First-principles data

Calculations on pyrochlore Lu₂V₂O₇ with r²SCAN+U yield a vibrational entropy at 50 K of 26 J/(mol K), a vibrational entropy at 100 K of 74 J/(mol K), a vibrational entropy at 200 K of 167 J/(mol K), a vibrational entropy at 298 K of 245 J/(mol K), a vibrational entropy at 600 K of 412 J/(mol K) and a vibrational entropy at 1000 K of 547 J/(mol K).

With r²SCAN+rVV10, we obtain for Rb2NaPaTe4 (P2/m) a vibrational entropy at 50 K of 80.8 J/(mol K), a vibrational entropy at 100 K of 182.4 J/(mol K), a vibrational entropy at 200 K of 308.8 J/(mol K), a vibrational entropy at 298 K of 386.4 J/(mol K), a vibrational entropy at 600 K of 524.8 J/(mol K) and a vibrational entropy at 1000 K of 626.4 J/(mol K).

With DFT-r2SCAN, we obtain for dehydrated K-natrolite (K₂Al₂Si₃O₁₀) a vibrational entropy at 50 K of 37 J/(mol K), a vibrational entropy at 100 K of 102 J/(mol K), a vibrational entropy at 200 K of 219 J/(mol K), a vibrational entropy at 298 K of 318 J/(mol K), a vibrational entropy at 600 K of 546 J/(mol K) and a vibrational entropy at 1000 K of 743 J/(mol K).

Calculations on MnSb2F12 (P-1) with r²SCAN+U+rVV10 yield a vibrational entropy at 50 K of 44 J/(mol K), a vibrational entropy at 100 K of 120 J/(mol K), a vibrational entropy at 200 K of 264 J/(mol K), a vibrational entropy at 298 K of 375 J/(mol K), a vibrational entropy at 600 K of 608 J/(mol K) and a vibrational entropy at 1000 K of 790 J/(mol K).

With DFT-r2SCAN, we obtain for rhombohedral copper aluminum selenide CuAlSe₂ (R3m) a vibrational entropy at 50 K of 21.6 J/(mol K), a vibrational entropy at 100 K of 53.6 J/(mol K), a vibrational entropy at 200 K of 105.2 J/(mol K), a vibrational entropy at 298 K of 140.8 J/(mol K), a vibrational entropy at 600 K of 207.6 J/(mol K) and a vibrational entropy at 1000 K of 258.0 J/(mol K).

Calculations on WAl4 (Cm) with DFT-r2SCAN yield a vibrational entropy at 50 K of 6.5 J/(mol K), a vibrational entropy at 100 K of 29.5 J/(mol K), a vibrational entropy at 200 K of 82.0 J/(mol K), a vibrational entropy at 298 K of 123.0 J/(mol K), a vibrational entropy at 600 K of 204.5 J/(mol K) and a vibrational entropy at 1000 K of 267.0 J/(mol K).

Calculations on cubic Ru-Sn compound Ru₃Sn₇ (Im3̄m) with DFT-r2SCAN yield a vibrational entropy at 50 K of 44 J/(mol K), a vibrational entropy at 100 K of 140 J/(mol K), a vibrational entropy at 200 K of 285 J/(mol K), a vibrational entropy at 298 K of 379 J/(mol K), a vibrational entropy at 600 K of 549 J/(mol K) and a vibrational entropy at 1000 K of 676 J/(mol K).

Calculations on hexagonal barium iron titanium oxide Ba₃Fe₂TiO₉ (P6₃mc) with r²SCAN+U yield a vibrational entropy at 50 K of 21 J/(mol K), a vibrational entropy at 100 K of 84 J/(mol K), a vibrational entropy at 200 K of 218 J/(mol K), a vibrational entropy at 298 K of 330 J/(mol K), a vibrational entropy at 600 K of 564 J/(mol K) and a vibrational entropy at 1000 K of 748 J/(mol K).

With DFT-r2SCAN, we obtain for monoclinic Na₂GeS₃ (P2₁/c) a vibrational entropy at 50 K of 22.2 J/(mol K), a vibrational entropy at 100 K of 67.8 J/(mol K), a vibrational entropy at 200 K of 142.2 J/(mol K), a vibrational entropy at 298 K of 194.4 J/(mol K), a vibrational entropy at 600 K of 294.0 J/(mol K) and a vibrational entropy at 1000 K of 369.6 J/(mol K).

Calculations on Pd5Cu5B2 (F-43m) with DFT-r2SCAN yield a vibrational entropy at 50 K of 36 J/(mol K), a vibrational entropy at 100 K of 127 J/(mol K), a vibrational entropy at 200 K of 277 J/(mol K), a vibrational entropy at 298 K of 382 J/(mol K), a vibrational entropy at 600 K of 581 J/(mol K) and a vibrational entropy at 1000 K of 731 J/(mol K).

Calculations on orthorhombic titanium selenide Ti₃Se (Cmcm) with DFT-r2SCAN yield a vibrational entropy at 50 K of 5.2 J/(mol K), a vibrational entropy at 100 K of 26.4 J/(mol K), a vibrational entropy at 200 K of 73.2 J/(mol K), a vibrational entropy at 298 K of 107.6 J/(mol K), a vibrational entropy at 600 K of 174.0 J/(mol K) and a vibrational entropy at 1000 K of 224.4 J/(mol K).

With r²SCAN+rVV10, we obtain for orthorhombic rubidium phosphide Rb₂P₃ (Fmmm) a vibrational entropy at 50 K of 35.5 J/(mol K), a vibrational entropy at 100 K of 83.0 J/(mol K), a vibrational entropy at 200 K of 148.0 J/(mol K), a vibrational entropy at 298 K of 192.0 J/(mol K), a vibrational entropy at 600 K of 274.5 J/(mol K) and a vibrational entropy at 1000 K of 337.5 J/(mol K).

With DFT-r2SCAN, we obtain for ZnAu2O4 (I41/amd) a vibrational entropy at 50 K of 20.3 J/(mol K), a vibrational entropy at 100 K of 56.0 J/(mol K), a vibrational entropy at 200 K of 117.6 J/(mol K), a vibrational entropy at 298 K of 167.3 J/(mol K), a vibrational entropy at 600 K of 272.3 J/(mol K) and a vibrational entropy at 1000 K of 357.7 J/(mol K).

Calculations on cubic nickel cobalt sulfide NiCo₅S₈ (F4̄3m) with DFT-r2SCAN yield a vibrational entropy at 50 K of 13 J/(mol K), a vibrational entropy at 100 K of 66 J/(mol K), a vibrational entropy at 200 K of 202 J/(mol K), a vibrational entropy at 298 K of 315 J/(mol K), a vibrational entropy at 600 K of 540 J/(mol K) and a vibrational entropy at 1000 K of 714 J/(mol K).

Calculations on cubic magnesium hafnium oxide Mg₆HfO₈ (Fm3̄m) with DFT-r2SCAN yield a vibrational entropy at 50 K of 8 J/(mol K), a vibrational entropy at 100 K of 39 J/(mol K), a vibrational entropy at 200 K of 141 J/(mol K), a vibrational entropy at 298 K of 243 J/(mol K), a vibrational entropy at 600 K of 466 J/(mol K) and a vibrational entropy at 1000 K of 650 J/(mol K).

When BaTiO3 (P4mm) is measured, the standard entropy is 25.8 cal/(mol K) (298 K). Calculations on monoclinic barium titanium oxide BaTiO₃ (P2₁/m) with DFT-r2SCAN yield a vibrational entropy at 50 K of 14.5 J/(mol K), a vibrational entropy at 100 K of 40.0 J/(mol K), a vibrational entropy at 200 K of 84.5 J/(mol K), a vibrational entropy at 298 K of 119.5 J/(mol K), a vibrational entropy at 600 K of 195.0 J/(mol K) and a vibrational entropy at 1000 K of 256.0 J/(mol K).

Calculations on orthorhombic europium hafnium sulfide EuHfS₃ (Pnma) with DFT-r2SCAN yield a vibrational entropy at 50 K of 22.5 J/(mol K), a vibrational entropy at 100 K of 61.5 J/(mol K), a vibrational entropy at 200 K of 126.0 J/(mol K), a vibrational entropy at 298 K of 170.5 J/(mol K), a vibrational entropy at 600 K of 254.0 J/(mol K) and a vibrational entropy at 1000 K of 317.0 J/(mol K).

With r²SCAN+rVV10, we obtain for monoclinic zinc beryllium telluride ZnBeTe₂ (Cm) a vibrational entropy at 50 K of 19.2 J/(mol K), a vibrational entropy at 100 K of 50.8 J/(mol K), a vibrational entropy at 200 K of 99.6 J/(mol K), a vibrational entropy at 298 K of 134.0 J/(mol K), a vibrational entropy at 600 K of 199.6 J/(mol K) and a vibrational entropy at 1000 K of 249.6 J/(mol K).

With DFT-r2SCAN, we obtain for monoclinic CuGeSiP₃ (Cm) a vibrational entropy at 50 K of 9.6 J/(mol K), a vibrational entropy at 100 K of 36.6 J/(mol K), a vibrational entropy at 200 K of 94.2 J/(mol K), a vibrational entropy at 298 K of 141.6 J/(mol K), a vibrational entropy at 600 K of 237.0 J/(mol K) and a vibrational entropy at 1000 K of 311.4 J/(mol K).

Calculations on monoclinic ordered Bi₂Te₁.₅Se₁.₅ (Cm) with r²SCAN+rVV10 yield a vibrational entropy at 50 K of 50.5 J/(mol K), a vibrational entropy at 100 K of 114.0 J/(mol K), a vibrational entropy at 200 K of 193.5 J/(mol K), a vibrational entropy at 298 K of 241.5 J/(mol K), a vibrational entropy at 600 K of 328.0 J/(mol K) and a vibrational entropy at 1000 K of 391.5 J/(mol K).

With DFT-r2SCAN, we obtain for orthorhombic Ca-Ni-In compound CaNiIn₂ (Cmcm) a vibrational entropy at 50 K of 18.8 J/(mol K), a vibrational entropy at 100 K of 58.4 J/(mol K), a vibrational entropy at 200 K of 117.2 J/(mol K), a vibrational entropy at 298 K of 154.8 J/(mol K), a vibrational entropy at 600 K of 223.2 J/(mol K) and a vibrational entropy at 1000 K of 274.0 J/(mol K).

When CaSO3 (phase not stated) is measured, the standard entropy is 101.4 J/(mol K) (298 K). Calculations on monoclinic CaSO₃ (P2₁/c) with DFT-r2SCAN yield a vibrational entropy at 50 K of 5.0 J/(mol K), a vibrational entropy at 100 K of 23.0 J/(mol K), a vibrational entropy at 200 K of 62.5 J/(mol K), a vibrational entropy at 298 K of 94.5 J/(mol K), a vibrational entropy at 600 K of 165.5 J/(mol K) and a vibrational entropy at 1000 K of 225.0 J/(mol K).

With DFT-r2SCAN, we obtain for tetragonal SnSi₂As₄ (P4̄2m) a vibrational entropy at 50 K of 27.3 J/(mol K), a vibrational entropy at 100 K of 77.0 J/(mol K), a vibrational entropy at 200 K of 161.7 J/(mol K), a vibrational entropy at 298 K of 222.6 J/(mol K), a vibrational entropy at 600 K of 338.8 J/(mol K) and a vibrational entropy at 1000 K of 426.3 J/(mol K).

Calculations on tetragonal calcium bismuth oxide Ca₄Bi₂O (I4/mmm) with r²SCAN+rVV10 yield a vibrational entropy at 50 K of 35.7 J/(mol K), a vibrational entropy at 100 K of 96.6 J/(mol K), a vibrational entropy at 200 K of 191.1 J/(mol K), a vibrational entropy at 298 K of 254.8 J/(mol K), a vibrational entropy at 600 K of 372.4 J/(mol K) and a vibrational entropy at 1000 K of 460.6 J/(mol K).